## SrCaAgGa (space group F-43m, #216)
DFT (r2SCAN) results
bare Drude plasma energy: 4.79 eV
energy of the lowest plasmon mode: 10.72 eV
−ε1/ε2 at 633 nm: 0.08
solar absorptance of an opaque sample: 37 %
T_vis of a 10 nm film: 38 %
average interband dielectric loss factor ε″ over the 800–2500 nm band: 19

## Ba2Pd3Ga4Sn (space group P-4m2)
DFT (r2SCAN) results
bare Drude plasma energy: 3.81 eV
lowest bare plasma energy over all polarisations: 2.23 eV
energy of the lowest plasmon mode: 11.69 eV
−ε1/ε2 at 633 nm: 0.54
solar absorptance of an opaque sample: 37 %
T_vis of a 10 nm film: 31 %

## Ba2Pd3ZnGa4 (space group P-4m2, #115)
DFT (r2SCAN) results
bare Drude plasma energy: 4.28 eV
lowest bare plasma energy over all polarisations: 3.00 eV
energy of the lowest plasmon mode: 11.31 eV
−ε1/ε2 at 633 nm: 0.64
solar absorptance of an opaque sample: 33 %
T_vis of a 10 nm film: 32 %

## RhPt2Ag (space group P4/mmm)
DFT (r2SCAN) results
bare Drude plasma energy: 6.27 eV
lowest bare plasma energy over all polarisations: 5.19 eV
−ε1/ε2 at 633 nm: 0.68
solar absorptance of an opaque sample: 27 %
T_vis of a 10 nm film: 18 %
spectral width of the indefinite-permittivity range: 0.00 eV

## CrTiN (space group P4/nmm, #129)
DFT (r2SCAN) results
bare Drude plasma energy: 4.23 eV
lowest bare plasma energy over all polarisations: 0.78 eV
energy of the lowest plasmon mode: 12.28 eV
solar absorptance of an opaque sample: 45 %
T_vis of a 10 nm film: 21 %
spectral width of the indefinite-permittivity range: 0.31 eV

## Sn4Sb3 (space group R-3m)
r2SCAN+rVV10 results
bare Drude plasma energy: 5.91 eV
lowest bare plasma energy over all polarisations: 4.51 eV
energy of the lowest plasmon mode: 14.54 eV
−ε1/ε2 at 633 nm: 1.2
solar absorptance of an opaque sample: 18 %
T_vis of a 10 nm film: 12 %

## Ca2MgIr3 (space group P63/mmc, #194)
DFT (r2SCAN) results
bare Drude plasma energy: 3.22 eV
lowest bare plasma energy over all polarisations: 1.54 eV
energy of the lowest plasmon mode: 11.83 eV
−ε1/ε2 at 633 nm: 0.34
solar absorptance of an opaque sample: 41 %

## CaScIn4O8 (space group R3m, #160)
DFT (r2SCAN) results
bare Drude plasma energy: 2.31 eV
energy of the lowest plasmon mode: 0.92 eV
onset of interband transitions: 1.07 eV
optical transparency window width ΔE above the plasmon: 0.15 eV
solar absorptance of an opaque sample: 81 %
T_vis of a 10 nm film: 91 %

## AgAuSn2 (space group P21/m, #11)
DFT (r2SCAN) results
bare Drude plasma energy: 6.06 eV
lowest bare plasma energy over all polarisations: 5.65 eV
energy of the lowest plasmon mode: 11.80 eV
−ε1/ε2 at 633 nm: 0.78
solar absorptance of an opaque sample: 24 %
T_vis of a 10 nm film: 17 %

## Y4ScAg5 (space group P4/mmm, #123)
DFT (r2SCAN) results
bare Drude plasma energy: 4.69 eV
lowest bare plasma energy over all polarisations: 4.04 eV
energy of the lowest plasmon mode: 11.33 eV
−ε1/ε2 at 633 nm: 0.56
solar absorptance of an opaque sample: 39 %
T_vis of a 10 nm film: 52 %

## CoNiIrGa (space group F-43m, #216)
DFT (r2SCAN) results
bare Drude plasma energy: 5.12 eV
energy of the lowest plasmon mode: 19.49 eV
−ε1/ε2 at 633 nm: 0.52
solar absorptance of an opaque sample: 40 %
T_vis of a 10 nm film: 31 %
average interband dielectric loss factor ε″ over the 800–2500 nm band: 29

## PtCu5Au6 (space group Immm, #71)
DFT (r2SCAN) results
bare Drude plasma energy: 6.99 eV
lowest bare plasma energy over all polarisations: 6.85 eV
−ε1/ε2 at 633 nm: 0.83
solar absorptance of an opaque sample: 27 %
T_vis of a 10 nm film: 35 %
spectral width of the indefinite-permittivity range: 0.00 eV

## Ni2RuRh5 (space group I4/mmm, #139)
DFT (r2SCAN) results
bare Drude plasma energy: 7.05 eV
energy of the lowest plasmon mode: 8.86 eV
−ε1/ε2 at 633 nm: 0.81
solar absorptance of an opaque sample: 21 %
T_vis of a 10 nm film: 11 %
spectral width of the indefinite-permittivity range: 0.00 eV

## Sc2RuAl3 (space group R-3m, #166)
DFT (r2SCAN) results
bare Drude plasma energy: 4.12 eV
lowest bare plasma energy over all polarisations: 4.06 eV
energy of the lowest plasmon mode: 16.54 eV
−ε1/ε2 at 633 nm: 0.22
solar absorptance of an opaque sample: 40 %
T_vis of a 10 nm film: 31 %

## LaNi3Cu2 (space group P6/mmm, #191)
DFT (r2SCAN) results
bare Drude plasma energy: 3.78 eV
lowest bare plasma energy over all polarisations: 3.18 eV
energy of the lowest plasmon mode: 8.81 eV
−ε1/ε2 at 633 nm: 0.26
solar absorptance of an opaque sample: 39 %
T_vis of a 10 nm film: 24 %

## PaPdCu4 (space group F-43m, #216)
DFT (r2SCAN) results
bare Drude plasma energy: 3.12 eV
energy of the lowest plasmon mode: 10.76 eV
solar absorptance of an opaque sample: 49 %
T_vis of a 10 nm film: 22 %
average interband dielectric loss factor ε″ over the 800–2500 nm band: 27

## SrFe2Ga9 (space group P6/mmm, #191)
DFT (r2SCAN) results
bare Drude plasma energy: 2.40 eV
lowest bare plasma energy over all polarisations: 2.23 eV
energy of the lowest plasmon mode: 14.29 eV
solar absorptance of an opaque sample: 42 %
T_vis of a 10 nm film: 10 %
spectral width of the indefinite-permittivity range: 0.00 eV

## LaCoNiSi2 (space group I-4m2, #119)
DFT (r2SCAN) results
bare Drude plasma energy: 4.55 eV
lowest bare plasma energy over all polarisations: 4.07 eV
energy of the lowest plasmon mode: 15.43 eV
solar absorptance of an opaque sample: 50 %
T_vis of a 10 nm film: 37 %
spectral width of the indefinite-permittivity range: 0.00 eV

## BaZnIn (space group P63/mmc)
DFT (r2SCAN) results
bare Drude plasma energy: 2.55 eV
lowest bare plasma energy over all polarisations: 2.35 eV
energy of the lowest plasmon mode: 9.57 eV
−ε1/ε2 at 633 nm: 0.70
solar absorptance of an opaque sample: 43 %
T_vis of a 10 nm film: 45 %

## Sc6Ni2Pt (space group Immm, #71)
DFT (r2SCAN) results
bare Drude plasma energy: 1.70 eV
lowest bare plasma energy over all polarisations: 1.49 eV
energy of the lowest plasmon mode: 12.42 eV
−ε1/ε2 at 633 nm: 0.12
solar absorptance of an opaque sample: 44 %
T_vis of a 10 nm film: 26 %

## Sr2ScPt7P3 (space group I-4m2, #119)
DFT (r2SCAN) results
bare Drude plasma energy: 2.49 eV
lowest bare plasma energy over all polarisations: 1.36 eV
energy of the lowest plasmon mode: 14.32 eV
−ε1/ε2 at 633 nm: 0.12
solar absorptance of an opaque sample: 45 %
T_vis of a 10 nm film: 27 %

## HfZr2Au (space group P4mm, #99)
DFT (r2SCAN) results
bare Drude plasma energy: 2.99 eV
lowest bare plasma energy over all polarisations: 2.40 eV
energy of the lowest plasmon mode: 15.35 eV
−ε1/ε2 at 633 nm: 0.32
solar absorptance of an opaque sample: 38 %
T_vis of a 10 nm film: 20 %

## Mo2Cr (space group P-3m1)
DFT (r2SCAN) results
bare Drude plasma energy: 5.05 eV
lowest bare plasma energy over all polarisations: 4.93 eV
energy of the lowest plasmon mode: 10.72 eV
−ε1/ε2 at 633 nm: 0.07
solar absorptance of an opaque sample: 37 %
T_vis of a 10 nm film: 11 %

## La2Ni2Ge2C (space group C2/m)
DFT (r2SCAN) results
bare Drude plasma energy: 3.31 eV
lowest bare plasma energy over all polarisations: 2.62 eV
energy of the lowest plasmon mode: 13.72 eV
solar absorptance of an opaque sample: 48 %
T_vis of a 10 nm film: 31 %
spectral width of the indefinite-permittivity range: 0.00 eV

## LaAu2Al5 (space group Immm, #71)
DFT (r2SCAN) results
bare Drude plasma energy: 4.12 eV
lowest bare plasma energy over all polarisations: 3.70 eV
energy of the lowest plasmon mode: 14.23 eV
solar absorptance of an opaque sample: 39 %
T_vis of a 10 nm film: 13 %
spectral width of the indefinite-permittivity range: 0.00 eV

## Y3MgZn2 (space group P4/mmm, #123)
DFT (r2SCAN) results
bare Drude plasma energy: 3.05 eV
lowest bare plasma energy over all polarisations: 2.99 eV
energy of the lowest plasmon mode: 12.30 eV
−ε1/ε2 at 633 nm: 0.11
solar absorptance of an opaque sample: 44 %
T_vis of a 10 nm film: 27 %

## Ti5Nb2 (space group C2/c, #15)
DFT (r2SCAN) results
bare Drude plasma energy: 2.73 eV
lowest bare plasma energy over all polarisations: 2.64 eV
energy of the lowest plasmon mode: 9.93 eV
−ε1/ε2 at 633 nm: 0.08
solar absorptance of an opaque sample: 37 %
T_vis of a 10 nm film: 17 %

## Y3RuAl3Ge2 (space group P-62m)
DFT (r2SCAN) results
bare Drude plasma energy: 1.70 eV
lowest bare plasma energy over all polarisations: 1.44 eV
energy of the lowest plasmon mode: 15.37 eV
solar absorptance of an opaque sample: 52 %
T_vis of a 10 nm film: 24 %
spectral width of the indefinite-permittivity range: 0.00 eV

## Ba2RuPtP (space group P4/nmm)
r2SCAN+rVV10 results
bare Drude plasma energy: 2.35 eV
lowest bare plasma energy over all polarisations: 1.16 eV
energy of the lowest plasmon mode: 10.46 eV
solar absorptance of an opaque sample: 60 %
T_vis of a 10 nm film: 42 %
spectral width of the indefinite-permittivity range: 0.00 eV

## Ni3Rh2Ga8 (space group Cmmm, #65)
DFT (r2SCAN) results
bare Drude plasma energy: 4.77 eV
lowest bare plasma energy over all polarisations: 4.13 eV
energy of the lowest plasmon mode: 15.22 eV
−ε1/ε2 at 633 nm: 0.66
solar absorptance of an opaque sample: 33 %
T_vis of a 10 nm film: 38 %

## Rh2CoGa (space group P4/mmm, #123)
DFT (r2SCAN) results
bare Drude plasma energy: 4.45 eV
lowest bare plasma energy over all polarisations: 4.33 eV
energy of the lowest plasmon mode: 19.32 eV
−ε1/ε2 at 633 nm: 0.03
solar absorptance of an opaque sample: 42 %
T_vis of a 10 nm film: 22 %

## AgAl2 (space group P3m1, #156)
DFT (r2SCAN) results
bare Drude plasma energy: 6.40 eV
lowest bare plasma energy over all polarisations: 5.72 eV
energy of the lowest plasmon mode: 14.51 eV
−ε1/ε2 at 633 nm: 1.2
solar absorptance of an opaque sample: 18 %
T_vis of a 10 nm film: 14 %